| Crystal | Symmetry | Theory | Remark | Result |
|---|---|---|---|---|
| MnFe2SiO6 | P-1 | DFT (PBE) | - | volume of the conventional unit cell (Z = 2) 217.6 Å³ |
| B2 PdCu | #221 | DFT (PBEsol) | - | volume of the conventional unit cell 25.99 Å³; number of formula units Z 1 |
| cryolite-type sodium hexafluoronickelate(III) | - | r2SCAN meta-GGA | - | volume of the conventional unit cell (Z = 2) 240.4 Å³; volume per atom 12.02 Å³ |
| MgSn3O4 | #63 | DFT (PBEsol) | - | volume of the conventional unit cell 536.3 Å³; number of atoms in the cell 32 |
| InGaTe2 | I222 | PET-MAD-S 1.6 (machine-learned potential) | - | volume of the conventional unit cell 495.4 Å³; number of formula units Z 4 |
| K7GeO4(PO4) | #4 | HSE06 hybrid DFT | - | volume of the conventional unit cell 640.6 Å³; number of formula units Z 2; volume per atom 18.84 Å³ |
| MgCNi3 | #221 | revPBE | - | volume of the conventional unit cell (5 atoms) 57.13 Å³ |
| HfGeO4 (hafnium germanate) | #88 | DFT (PBEsol) | - | volume of the conventional unit cell 246.9 Å³; number of formula units Z 4 |
| MgTlI3 | P21/m | r²SCAN+rVV10 | - | volume of the conventional unit cell (10 atoms) 368.5 Å³ |
| Mg6FeNiO8 | #225 | DFT (PBE) | not the ground state | volume of the conventional unit cell 613.9 Å³; number of formula units Z 4 |
| Cs2K3CuBi2 | R3m | HSE06 hybrid DFT | - | volume of the conventional unit cell (hexagonal axes) 995.5 Å³; number of atoms in the cell 24 |
| Pd2Se | #62 | r2SCAN meta-GGA | - | volume of the conventional unit cell 399.4 Å³; number of atoms in the cell 24; volume per atom 16.64 Å³ |
| KNa2AgO2 | #107 | MACE-MPA-0+D3(BJ) (machine-learned potential) | - | volume of the conventional unit cell 218.7 Å³; number of atoms in the cell 12 |
| MgLi2SiTe4 | #121 | optB88-vdW | - | volume of the conventional unit cell 492.5 Å³; number of atoms in the cell 16 |
| CsMg2GaSe4 | #121 | r²SCAN+D3(BJ)-ATM | - | volume of the conventional unit cell (Z = 2) 451.8 Å³; volume per atom 28.24 Å³ |
| CsLaFeTaO6 | #216 | PET-OMat-S (machine-learned potential) | - | volume of the conventional unit cell 541.4 Å³; number of atoms in the cell 40 |
| Ga3SbAs2 | P3m1 | PET-OMat-S (machine-learned potential) | - | volume of the conventional unit cell 155.3 Å³; number of atoms in the cell 6 |
| Cd2Zn4SeTe5 | #156 | vdW-DF-C09 | - | volume of the conventional unit cell (12 atoms) 356.8 Å³ |
| LiScGeS3 | #11 | r²SCAN+rVV10 | - | volume of the conventional unit cell (Z = 2) 234.8 Å³ |
| anti-CdI2-type dititanium monoxide | #164 | r2SCAN meta-GGA | - | volume of the conventional unit cell 36.45 Å³; number of formula units Z 1 |
| In2CH2 | #164 | DFT (PBEsol) | - | volume of the conventional unit cell (5 atoms) 83.24 Å³ |
| InGa2Sb3 | P3m1 | DFT (PBEsol) | - | volume of the conventional unit cell 183.5 Å³; number of atoms in the cell 6 |
| La6PtSe5 | #12 | PET-OMat-S (machine-learned potential) | - | volume of the conventional unit cell 686.1 Å³; number of atoms in the cell 24 |
| SiTeS | #5 | r²SCAN+D3(BJ) | - | volume of the conventional unit cell 364.8 Å³; number of formula units Z 4; volume per atom 30.40 Å³ |
| rock-salt zirconium(III) nitride | - | vdW-DF-cx | - | volume of the conventional unit cell (Z = 4) 95.70 Å³; volume per atom 11.96 Å³ |
| AuHO2 | Pmn21 | MACE-MPA-0 (machine-learned potential) | - | volume of the conventional unit cell (Z = 2) 81.59 Å³; volume per atom 10.20 Å³ |
| Ag16Be8HfSi7Te32 | I-4 | HSEsol | - | volume of the conventional unit cell (Z = 2) 3502 Å³; volume per atom 27.36 Å³ |
| Chevrel-phase Mo6TlSe8 | - | GFN1-xTB (tight binding) | - | volume of the conventional unit cell (hexagonal axes, 45 atoms) 1034 Å³; volume per atom 22.98 Å³ |
| hexagonal Laves phase ScOs2 | - | HSE06 hybrid DFT | - | volume of the conventional unit cell 196.4 Å³; number of formula units Z 4; volume per atom 16.37 Å³ |
| HfMoSi2 | #55 | r2SCAN meta-GGA | - | volume of the conventional unit cell (Z = 12) 764.2 Å³ |
| HfPtAg2 | #139 | MACE-MPA-0 (machine-learned potential) | - | volume of the conventional unit cell 139.2 Å³; number of atoms in the cell 8 |
| LiMoOsIn | #216 | r²SCAN+SOC | - | volume of the conventional unit cell 243.7 Å³; number of atoms in the cell 16 |